Calculated properties

| compound | symmetry | system | theory | remark | result |
|---|---|---|---|---|---|
| BeCaPH | P3m1 | - | PBEsol+D3(BJ) | - | calculated electronic band gap 0.88 eV |
| PuLiBr6 | C2/m | - | r2SCAN+rVV10 shifted to the HSE06 gap | - | calculated absorption threshold measured from the band-gap energy 0.16 eV; direct absorption onset at α = 10 μm⁻¹ 1.66 eV; α_dir(589 nm) 9.0 per μm; ideal solar cell efficiency for a 0.5 μm thick absorber with direct absorption only 28.4 % |
| Sc3GeN | Pm-3m | - | r2SCAN | - | average atomic basin volume of scandium from Bader analysis 11.5 Å³; average atomic basin volume of germanium from Bader analysis 33.9 Å³; average atomic basin volume of nitrogen from Bader analysis 13.9 Å³ |
| AgCo2 | I4/mmm | - | PBEsol | - | unit-cell parameter a 2.664 angstrom; lattice parameter c 10.63 angstrom; crystallographic density D_x 9.938 g/cc; mean nearest-neighbor separation 2.443 angstrom; average distance from Ag to its 12 nearest neighbors 2.705 angstrom |
| Cr2MgSrO8 | P-3m1 | electron carriers | HSE06 with spin–orbit coupling | The electrons are so heavy that they may hop rather than move in bands, which the calculation assumes | Seebeck coefficient at 600 K and a carrier concentration of 1e+18 cm⁻³ -830 μV/K; Seebeck coefficient at 600 K and a carrier concentration of 1e+19 cm⁻³ -632 μV/K; Seebeck coefficient at 600 K and a carrier concentration of 1e+20 cm⁻³ -433 μV/K; Seebeck coefficient at 600 K and a carrier concentration of 1e+21 cm⁻³ -234 μV/K |
| UNBr | P4/nmm | (001)-oriented surface, terminated by Br over U | r2SCAN+rVV10 | - | surface formation energy 0.21 J m-2 |
| FeMnTa2 | Fm-3m | - | r2SCAN with spin–orbit coupling | - | iron orbital moment m_orb for S ∥ c 0.038 μ_B; Mn orbital moment for magnetization along the a axis -0.004 μ_B; Fe orbital moment for magnetization along the a axis 0.038 μ_B |
| Y3As2P | Fddd | - | r2SCAN | - | V_zz at the P nucleus -0.10 ×10²¹ V/m²; EFG asymmetry (P) 0.49 |